At the r²SCAN+U level, La3NpO4Cl4 [P4mm] shows an energy above the convex hull of 2 meV/atom and a mass per unit volume of 6.13 g/cm³. At the r²SCAN level, half-Heusler HoNiBi shows a peak electromechanical coupling k² of the shear thickness mode of 0.4 %, a thin-film piezo coefficient e31f (max.) of 0.25 C m⁻² and a maximum thin-film energy harvesting figure of merit of 0.3 GPa. At the r²SCAN level, Pd8Sb2S [C2/m] shows an average volume per atom of 16.3 Å³ per atom. According to r²SCAN+rVV10, C6H11NO [C2/c] has a shortest H–N distance of 1.03 Å, a shortest C–H distance of 1.09 Å and a shortest C–O distance of 1.25 Å. At the PBEsol+DMFT level, HfMoZr2Si4 [Pmmm] shows a calculated electronic band gap of 0.00 eV. According to r²SCAN+rVV10 shifted to the HSE06 gap, Bi2Se2S [Pnma] has a refractive index n (λ → ∞) of 3.76, an ε_inf of 14.2, an index of refraction at 589 nm of 5.13, a birefringence in the long-wavelength limit of 0.323, a refractive-index anisotropy at 589 nm of 0.602 and a lowest photon energy with direct absorption coefficient α_dir ≥ 1 μm⁻¹ of 1.76 eV. According to r²SCAN, PdPt6Sn [P4/mmm] has an elastic modulus c11 of 282 GPa, an elastic modulus c12 of 208 GPa, an elastic modulus c13 of 212 GPa, an elastic modulus c33 of 292 GPa, an elastic modulus c44 of 61.3 GPa and an elastic modulus c66 of 59.9 GPa. According to r²SCAN, Nb4GaC2Sb [P-6m2] has an average Bader volume per Nb atom of 13.6 Å³, an average Bader volume per Ga atom of 20.2 Å³, an average Bader volume per C atom of 11.7 Å³ and an average Bader volume per Sb atom of 23.6 Å³.